DFT results

[r²SCAN+U] Li2Co2(SO4)3 (Fmm2): total moment μ_tot = 0.00 μB per formula unit
[vdW-DF-C09] K2NiF4-type SRO214: total moment μ_tot = 0.00 μB per formula unit
[r²SCAN] Sn2Si (No. 14): total moment μ_tot = 0.00 μB per formula unit
[PBE] TiNb2Co9 (Cmmm) (remark: another spin order may be lower): total moment μ_tot = 4.27 μB per formula unit
[r²SCAN+rVV10] Cd3TeS2 (No. 43): total moment μ_tot = 0.00 μB per formula unit
[HSE06] Ti2SrO4 (No. 63): total moment μ_tot = 0.00 μB per formula unit
[r²SCAN] TiCdDy6O12 (No. 8) (remark: 4f moments left out): total moment μ_tot = 0.00 μB per formula unit
[r²SCAN] KBa2Mo2ReO12 (C2/c): total moment μ_tot = 0.00 μB per formula unit
[r²SCAN] Au7InGa3Rh3O14 (P-3): total moment μ_tot = 0.00 μB per formula unit
[r²SCANh] SrLaNiO4 (I4mm) (remark: the magnetic order is undecided): total moment μ_tot = 0.00 μB per formula unit
[r²SCAN+rVV10] Nb2TeSe3I4 (No. 2): total moment μ_tot = 0.00 μB per formula unit
[optB86b-vdW] MnCo2Pt5Ni2 (P2/m) (remark: another spin order may be lower): total moment μ_tot = 10.28 μB per formula unit
[rVV10] ReLi2Br2Cl4 (No. 2) (remark: not the ground state): total moment μ_tot = 3.00 μB per formula unit
[r²SCAN] Mg5Ni2Mn5O7 (P4/mmm) (remark: the magnetic order is undecided): total moment μ_tot = 4.61 μB per formula unit
[r²SCAN] OsRb3Cs2O6 (No. 12): total moment μ_tot = 1.00 μB per formula unit
[r²SCAN+rVV10] Sn3NaK3Se8 (No. 125): total moment μ_tot = 0.00 μB per formula unit